Calculated properties

FeCo2B4 in Immm; DFT (PBEsol) (remark: another spin order may be lower); net moment per formula unit 1.58 μB
Na2LiAlH6 in No. 14; DFT (r2SCAN); magnetic moment 0.00 μB per formula unit
Ag2MnNiF7 in Imma; PBE+U (remark: another spin order may be lower); magnetic moment 6.00 μB per formula unit
MnSnO4 in No. 65; revPBE (remark: other calculations of this phase find no net moment); total magnetization 3.0 μB per formula unit
Nb6PtAl in No. 200; DFT (r2SCAN) (remark: the magnetic order is undecided); net magnetic moment 0.8 μB per formula unit
ScTi3N5 in No. 8; DFT (r2SCAN); magnetic moment 0.00 μB/formula unit
NiPt2Sn3 in No. 194; DFT (r2SCAN); total magnetic moment 0.00 μB/formula unit
CrRh6Pt in No. 123; DFT (r2SCAN); total spin moment 0.41 μB per formula unit
CdNi3O4 in No. 223; DFT (r2SCAN); magnetic moment per formula unit 1.59 μB
LiFePt2 in No. 123; DFT (r2SCAN); total spin moment 4.07 μB/formula unit
Na4Cr3CoO8 in No. 10; PBE+U (remark: another spin order may be lower); total spin moment 2.99 μB per formula unit
Ti4Tc in No. 59; DFT (r2SCAN); total magnetic moment 0.00 μB/formula unit
CaLaAgSeS2 in No. 44; DFT (r2SCAN); total magnetic moment 0.00 μB/formula unit
Cs2GeAs2 in Ibam; r²SCAN+rVV10; net magnetic moment 0.00 μB per formula unit
MnFeCo2 in P4/mmm; DFT (r2SCAN); net magnetic moment 9.07 μB per formula unit
Ac2Ti2O7 in No. 36; DFT (r2SCAN); total spin moment 0.00 μB/formula unit
Tl2GeS3 in No. 2; r²SCAN+rVV10; total magnetization 0.00 μB per formula unit
CaEuMg4Cu4 in No. 2; DFT (r2SCAN) (remark: another spin order may be lower); net moment 7.20 μB/formula unit
Nb2O2IBr3 in No. 1; r²SCAN+D4; total spin moment 0.00 μB/formula unit
V2MnIr2Ru in No. 107; HISS (remark: another spin order may be lower); total magnetization 7.00 μB per formula unit
spinel tricobalt tetraoxide; r²SCANh (remark: in its own antiferromagnetic order); magnetic moment 0.00 μB per formula unit
vanadium(II) oxide in No. 166; DFT (PBE); total magnetic moment 0.00 μB per formula unit
TiNb2S6 in No. 164; vdW-DF-cx; net magnetic moment 0.00 μB per formula unit
LiLuO2 in No. 58; hybrid DFT (HSE06); magnetic moment per formula unit 0.00 μB
WMn2AlB4 in No. 47; hybrid DFT (HSE06) (remark: another spin order may be lower); magnetic moment 4.59 μB per formula unit
GeSi7 in No. 215; r²SCAN+rVV10; magnetic moment 0.00 μB/formula unit
Sc4Al2O in No. 139; r²SCAN+rVV10; total magnetic moment per formula unit 0.00 μB
TlIn2O4 in Fd-3m; DFT (r2SCAN); net magnetic moment 0.00 μB/formula unit
NaCuTe in No. 62; r²SCAN+rVV10; net moment 0.00 μB/formula unit
BaSrRuH6 in No. 216; DFT (r2SCAN); magnetic moment per formula unit 0.00 μB
BaPtAs in P213; DFT (r2SCAN); total spin moment per formula unit 0.00 μB
MoBe4C3 in No. 166; DFT (r2SCAN); net magnetic moment 0.00 μB/formula unit